First-principles data

Q: What does DFT (r2SCAN) give for GaAuCd2S4 (I-42m, no. 121)?
A: The cell volume V (16 atoms) is 371.2 Å³.

Q: What does r2SCAN+rVV10 give for AuGa4Se7 (Pmn21)?
A: The cell volume V (24 atoms) is 655.7 Å³.